{"formula": "GaCuBeS3", "sg": "Cm", "xc": "revPBE0+SOC", "remark": "without LO-TO splitting", "highest zone-center phonon [cm-1]": 578}
{"formula": "K2TeCl4I2", "sg": "I4/m", "xc": "DFT (r2SCAN)", "remark": "without LO-TO splitting", "highest zone-center phonon [cm-1]": 265}
{"formula": "AlHf4PC2", "sg": "P-6m2", "case": "on the lattice of Hf4InPC2", "xc": "hybrid DFT (HSE06)", "remark": "without LO-TO splitting", "highest zone-center phonon [cm-1]": 547}
{"formula": "CdMg2Se3", "sg": "Cc", "xc": "r²SCAN+rVV10", "remark": "without LO-TO splitting", "highest zone-center phonon [cm-1]": 302}
{"formula": "GaAuO2", "sg": "P63/mmc", "xc": "DFT (PBEsol)", "remark": "without LO-TO splitting", "highest zone-center phonon [cm-1]": 694}
{"formula": "Al4Ni3Ru", "sg": "P4/mmm", "xc": "hybrid DFT (HSE06)", "remark": "without LO-TO splitting", "highest zone-center phonon [cm-1]": 415}
{"formula": "YAgSSe", "sg": "R3m", "case": "on the lattice of NaYSSe", "xc": "DFT (PBEsol)", "remark": "without LO-TO splitting", "highest zone-center phonon [cm-1]": 228}
{"formula": "Mg2Ge3S3Se2", "sg": "R-3m", "xc": "DFT (r2SCAN)", "remark": "without LO-TO splitting", "highest zone-center phonon [cm-1]": 326}
{"formula": "Al5CuMoNb", "sg": "Pmm2", "xc": "MACE-MPA-0 (machine-learned potential)", "remark": "without LO-TO splitting", "highest zone-center phonon [cm-1]": 390}
{"formula": "HfYGe", "sg": "P4/nmm", "xc": "DFT (PBEsol)", "remark": "without LO-TO splitting", "highest zone-center phonon [cm-1]": 181}
{"formula": "PtN2O2", "sg": "R-3m", "case": "at 2 GPa", "xc": "r²SCAN+D3(BJ)", "remark": "without LO-TO splitting", "highest zone-center phonon [cm-1]": 2424}
{"formula": "ordered Sn0.25Ge0.375Si0.375", "sg": "R3m", "xc": "DFT (PBEsol)", "remark": "without LO-TO splitting", "highest zone-center phonon [cm-1]": 418}